Computed values

[r2SCAN+rVV10] a-Ge₁₀Sb₅₀Te₄₀ (remark: a learned potential made the glass): mass density ρm = 5.912 g/cc, E = 24.7 GPa, mean coordination number ⟨r⟩ = 2.86, average bond length = 2.857 angstrom, ΔEf = 0.0622 eV atom⁻¹
[r2SCAN+rVV10] amorphous Zr36Ta30Ge22Te12 oxide (remark: a learned potential made the glass): dens. = 5.88 g/cc
[r2SCAN+rVV10] a-SiO₂-CaO-TiO₂ (molar ratio 55:37:8) (remark: a learned potential made the glass): mass density ρm = 2.759 g/cc, E = 69.285 GPa, average cation coordination number = 4.881, average bond length = 2.009 angstrom, ΔEf = -3.171 eV atom⁻¹
[r²SCAN] Al₂La₂N₂PdPt (space group P2₁/m, #11): mass per unit volume = 7.853 g/cc, nearest-neighbor distance averaged over all atoms = 2.140 angstrom, lattice parameter along the a axis = 7.942 angstrom, unit-cell edge length b = 3.977 angstrom, lattice parameter c = 8.854 angstrom, ∠(a, c) of the conventional cell = 90.02 deg
[r²SCAN] Ba7Sr2 (space group P-31m): mass per unit volume = 3.17 g/cc
[PBEsol] Ca₂Na₅ (space group R3̄m, #166): mass per unit volume = 1.21 g/cc, energy relative to competing phases = 23 meV atom⁻¹, D(EF) = 0.75 per eV per atom
[r2SCAN+U+rVV10] AuCr₂O₄Sb (space group P1, #1): mass per unit volume = 7.36 g/cc, energy relative to competing phases = 235 meV atom⁻¹
[r²SCAN] Cu₂FO₂Sc (space group Pnna, #52), spin-unpolarized: mass per unit volume = 4.90 g/cc, crystal binding energy relative to isolated atoms = 5.23 eV atom⁻¹
[r²SCAN] B₄InN₅ (space group Cm, #8): mass per unit volume = 5.122 g/cc, nearest-neighbor distance averaged over all atoms = 1.613 angstrom, average distance between B and its 4 nearest neighbours = 1.621 angstrom
[r²SCAN] B₈CaO₁₆Sr₃ (space group P2, #3): mass per unit volume = 3.20 g/cc, energy relative to competing phases = 10 meV atom⁻¹, crystal binding energy relative to isolated atoms = 6.54 eV atom⁻¹
[r2SCAN+rVV10] a-Te₃₂Sb₂₈Se₂₁Ge₁₉ (remark: a learned potential made the glass): dens. = 5.51 g/cc
[r²SCAN] GeSi6C7 (space group R3m): mass per unit volume = 3.655 g/cc, nearest-neighbor distance averaged over all atoms = 1.891 angstrom, lattice parameter along the a axis = 3.100 angstrom, lattice parameter c = 53.25 angstrom, ⟨dNN⟩ (Ge site, 4-fold coordination) = 1.939 angstrom